Simulation summary

r2SCAN+rVV10 run on PuTlGeS3 in P21/m, no. 11 finished: main component Vzz of the EFG tensor at Tl = 12.9 ×10²¹ V/m², ηQ(Tl) = 0.79, main component Vzz of the EFG tensor at Ge = -7.08 ×10²¹ V/m², ηQ(Ge) = 0.21, Ge NQCC (absolute value) = 33.6 MHz, frequency of the uppermost Ge NQR line = 5.57 MHz
r²SCAN run on Tl4Pd2SrBa in Amm2, no. 38 finished: σ_abs/V for a small spherical nanoparticle in water at λ = 400–700 nm = 18 μm²/μm³, σ_abs/V for a small spherical nanoparticle in water at λ = 700–1350 nm = 6.3 μm²/μm³
r²SCAN run on ZnGe12Si16P3 in P1, no. 1 finished: Si 3p PDOS per atom integrated over occupied states = 2.7, normalized first moment of the occupied Si 3p projected density of states about EF = -4.69 eV, P 3p PDOS per atom integrated over occupied states = 3.6, normalized first moment of the occupied P 3p projected density of states about EF = -5.11 eV
r2SCAN+D4 run on chalcopyrite ZnGeSb2 in I-42d, (213) surface (remark: may be polar) finished: surface energy γ = 0.74 J m⁻²
r²SCAN run on GaPd2Dy in Pnma, no. 62 finished: shear modulus = 34.9 GPa, Young modulus = 95.5 GPa, negative ratio of transverse to axial strain = 0.37, volumetric mass density = 10.2 g/cm3, K = 119 GPa, universal elastic anisotropy index = 0.60
r²SCAN run on Ir2VNbCa in I-4m2, no. 119 finished: colour parameter L* = 74, a* = -4, CIELAB b* = 5, chroma C* = 6
r2SCAN with HSE06 band edges run on strontium yttrium tantalate in P21/c, no. 14, La replacing Sr, in the growth that favours it most (remark: further charges may be stable) finished: midgap formation energy = -1.48 eV
rev-vdW-DF2 run on NaCl-type lithium iodide finished: formation energy = -1.25 eV per atom; vs measured: formation enthalpy -270.08 kJ/mol (single crystal, 298.15 K, solution calorimetry)
r2SCAN+rVV10 run on Cu3I4 in P-43m finished: dNN(Cu–I) = 2.57 Å
GGA-PBEsol run on SrAgAl2Si in Imm2 finished: frequency of the lowest Γ-point optical mode (negative values denote imaginary frequencies) = 80.26 cm^-1
r²SCAN run on In5RuY in P4/mmm, no. 123 finished: imaginary part of the interband dielectric function at 0.5 eV = 54, imaginary part of the interband dielectric function at 0.75 eV = 29, imaginary part of the interband dielectric function at 1 eV = 25, imaginary part of the interband dielectric function at 1.25 eV = 26, imaginary part of the interband dielectric function at 1.5 eV = 22, imaginary part of the interband dielectric function at 2 eV = 20
r²SCAN run on In2Rh3Se2 in R-3m, no. 166 finished: formation energy = -0.52 eV per atom